Computed values

ordered Ba₀.₇₅Sr₀.₂₅Po (Pm-3m) / PET-MAD-S 1.6 (machine-learned potential) / unit cell volume: 354.4 Å³ / number of atoms in the cell: 8
B₂NP (Amm2) / PBE+D3(BJ) / unit cell volume (Z = 2): 83.72 Å³ / volume per atom: 10.46 Å³
ordered Sc₀.₅In₀.₅N (R-3m) / DFT-PBE / unit cell volume (hexagonal axes, 24 atoms): 293.9 Å³
CsBe₄Bi₃ (P4/mmm) / DFT-PBEsol / unit cell volume: 193.5 Å³ / number of atoms in the cell: 8
Ga₂AlInSe₆ (Cm) / SevenNet-l3i5 (machine-learned potential) / unit cell volume: 533.1 Å³ / number of formula units Z: 2
ordered LiMg₀.₅Zn₀.₅As (P-4m2) / DFT-r2SCAN / unit cell volume (6 atoms): 109.9 Å³
NaTl2PuF6 (C2/m) / DFT-r2SCAN / unit cell volume (Z = 2): 359.6 Å³
MgCdCu₃Ga (P6₃mc) / DFT-PBEsol / unit cell volume (12 atoms): 172.5 Å³ / volume per atom: 14.37 Å³
Rb₂LiVS₄ (Fddd) / DFT-r2SCAN / unit cell volume (Z = 8): 1804 Å³
Fr3HF2 (P-3m1) / DFT-r2SCAN / unit cell volume (6 atoms): 184.4 Å³
Ga2AlBN4 (Pm) / MACE-MPA-0 (machine-learned potential) / unit cell volume (8 atoms): 78.38 Å³ / volume per atom: 9.798 Å³
CoSi (R-3m) / mBEEF / unit cell volume (hexagonal axes, 6 atoms): 62.36 Å³
Pt₄Bi₇Sb (R3) / DFT-PBE / unit cell volume (hexagonal axes, Z = 3): 940.5 Å³ / volume per atom: 26.13 Å³
AgHfZrPd (P4mm) / DFT-PBEsol / unit cell volume (4 atoms): 73.76 Å³
ZrPt2S5Se (P3m1) / HSE06+D3(BJ) / unit cell volume (9 atoms): 169.9 Å³
Pt₅PdCu₆ (P2/m) / DFT-r2SCAN / unit cell volume: 161.3 Å³ / number of atoms in the cell: 12 / volume per atom: 13.44 Å³